First-principles data

We ran DFT (r2SCAN) on Ni₃YSi₃ (I4/mmm) and found that its net moment m per formula unit is 0.00 Bohr magnetons. We ran DFT-PBE on MnLa₂AgO₆ (P2₁/c) and found that its net moment m per formula unit is 2.0 Bohr magnetons. We ran hybrid DFT (HSE06) on BeAgLiGeS₄ (Pc) and found that its net moment m per formula unit is 0.00 Bohr magnetons. When Ta₂P₄O₁₅ (P2₁) is calculated with DFT (r2SCAN), the net moment m per formula unit is 0.00 Bohr magnetons. When Mn₂CuO₃ (P-1) is calculated with r2SCAN+U, the net moment m per formula unit is 0.00 Bohr magnetons. We ran DFT-PBEsol on FeSbS4 (Cmmm) and found that its net moment m per formula unit is 0.00 Bohr magnetons. We ran r2SCAN+rVV10 on Dy₃SbO₃ (C2/m) (remark: 4f moments left out) and found that its net moment m per formula unit is 0.00 Bohr magnetons. We ran r2SCAN+rVV10 on neodymium dioxymonocyanamide (P-3m1) (remark: 4f moments left out) and found that its net moment m per formula unit is 0.00 Bohr magnetons. When CoKO₂ (P4/nmm) is calculated with DFT-PBE, the net moment m per formula unit is 0.00 Bohr magnetons. When Mn₃Ca₂O₈ (C2/m) is calculated with r2SCAN+U (remark: the magnetic order is undecided), the net moment m per formula unit is 9.00 Bohr magnetons. When SrPdTeO6 (P312) is calculated with DFT (r2SCAN), the net moment m per formula unit is 0.00 Bohr magnetons. When TiZn₃Ge₂O₉ (P-3) is calculated with r2SCAN+rVV10, the net moment m per formula unit is 0.00 Bohr magnetons. We ran DFT (r2SCAN) on HgMg₂LiF₈ (Cmmm) and found that its net moment m per formula unit is 0.00 Bohr magnetons. When Ta₃O₄N (C2/m) is calculated with DFT (r2SCAN), the net moment m per formula unit is 0.00 Bohr magnetons. We ran DFT (r2SCAN) on PtRuBaO₆ (P312) and found that its net moment m per formula unit is 2.00 Bohr magnetons. When RbYTeS (P-3m1) is calculated with r2SCAN+rVV10, the net moment m per formula unit is 0.00 Bohr magnetons.